Compound & Space group & Method & Modulus of elasticity in shear [GPa] & E-modulus [GPa] & Poisson's ratio ν & Density ρ [g/cc] & Inverse volume compressibility [GPa] & Elastic anisotropy index Aᵁ & measured \\
\hline
Pt9La2Ba & R-3m & r²SCAN & 53.5 & 144 & 0.35 & 15.3 & 159 & 0.38 & - \\
Nd3NaGeS7 & P63 & r²SCAN & 35.5 & 90.5 & 0.28 & 4.67 & 67.3 & 0.27 & density 4.905 g/cm³ (hexagonal, single crystal, calculated from X-ray cell) \\